Simulation summary

Formula & Space group & Theory & Result \\
\hline
orthorhombic Sc3CuSi2 & Pnma, orthorhombic & r2SCAN+rVV10 & cell volume (24 atoms) 437.5 Å³ \\
monoclinic CoIrNi2Si4 & Pm, monoclinic & GFN1-xTB (tight binding) & cell volume (8 atoms) 110.5 Å³ \\
Hf3TiIn & Imm2 & hybrid DFT (HSE06) & cell volume 213.3 Å³; number of formula units Z 2 \\
fluorite CdF2 & Fm-3m, cubic & DFT (r2SCAN) & cell volume (12 atoms) 155.9 Å³ \\
tetragonal C16H16 & P-4n2, tetragonal & r2SCAN+rVV10 & cell volume (Z = 2) 522.9 Å³ \\
A15 Mo3Pt & - & DFT (r2SCAN) & cell volume 123.8 Å³; number of formula units Z 2 \\
rhombohedral Al & R-3m, rhombohedral & DFT (r2SCAN) & cell volume (hexagonal axes) 840.3 Å³; number of atoms in the cell 36 \\
rhombohedral In3Al4P4Bi3 & R3m, rhombohedral & PET-OMat-S (machine-learned potential) & cell volume (hexagonal axes, 42 atoms) 1141 Å³ \\
trigonal LaPtInO6 & P312, trigonal & DFT-PBEsol & cell volume (9 atoms) 126.8 Å³; volume per atom 14.09 Å³ \\
Li2MgSnSe4 & I-4 & r2SCAN+rVV10 & cell volume (Z = 2) 406.4 Å³; volume per atom 25.40 Å³ \\
GeSi3O8 & P2/m & MACE-MPA-0+D3(BJ) (machine-learned potential) & cell volume 100.2 Å³; number of formula units Z 1 \\
bct Sn & I4/mmm, tetragonal & MACE-MPA-0 (machine-learned potential) & cell volume 54.78 Å³; number of atoms in the cell 2 \\